DFT results

According to derived from HSE06, and from the study of doping limits (r2SCAN+rVV10, against HSE06's band edges), ZnSnSbP (space group Cc) has a width of the Fermi-level window between the doping limits of 0.97 eV.

At the DFT-r2SCAN level, Gd6CrSi2S14 (space group P1) shows an energy above the convex hull of 0.0 meV/atom, an energy of cohesion of 5.25 eV atom⁻¹ and a mass density of 5.12 g/cm^3.

At the r2SCAN + spin-orbit coupling level, tetragonal Cs2 In3 (space group I4/mmm) (remark: The undoped crystal's own electrons and holes change the coefficient by 10 μV/K or more up to 10²⁰ per cm³ at 300 K, up to 10²⁰ at 600 K and up to 10²⁰ at 900 K, and the second set's often at heavier doping and lower temperature too. Those values, of which some even have their sign reversed, hang on the overlap, and on giving electrons and holes the same relaxation time. r2SCAN can close a real gap. HSE06 gives these bands a gap of 0.16 eV) shows a Seebeck tensor component S$_{aa}$ at 300 K without doping of -89 uV/K, a Seebeck tensor component S$_{aa}$ at 600 K without doping of -76 uV/K, a Seebeck tensor component S$_{aa}$ at 900 K without doping of -68 uV/K, an intrinsic Seebeck coefficient along the c axis at 300 K of 100 uV/K, an intrinsic Seebeck coefficient along the c axis at 600 K of -89 uV/K and an intrinsic Seebeck coefficient along the c axis at 900 K of -160 uV/K.

According to DFT-r2SCAN, orthorhombic La1 Ru1 Y2 (space group Pnma) has an average La Bader charge of 0.64 e, an average Y Bader charge of 1.01 e and an average Ru Bader charge of -2.66 e.

At the r2SCAN+rVV10 level, monoclinic Cl6 Mg1 Zn2 (space group C2/m) shows a unit-cell edge length a of 15.52 Å, a b lattice parameter of 3.565 Å, a cell length c of 7.132 Å, a mass density of 3.181 g/cm^3, a mean nearest-neighbor separation of 2.458 Å and a lattice angle β of the conventional cell of 103.3 °.

At the PBEsol+U level, orthorhombic Cu2 Mg1 O3 (space group Pmmn) shows a strongest IR peak position of 450 cm^-1, an I$_{IR}$ of the strongest band of 1262 km/mol, a summed IR intensity ΣI_IR of 3292 km/mol and an ω$_{LO}$,max of 603 cm^-1.

At the DFT-HSE06 level, tetragonal C1 Co1 La2 Mg1 (space group P4/mmm) (at p = 4 GPa) shows a calculated band-gap energy of 0.00 eV.

According to DFT-r2SCAN, rhombohedral Ca1 F6 Pt1 (space group R$\bar{3}$) has a calculated band-gap energy of 3.25 eV.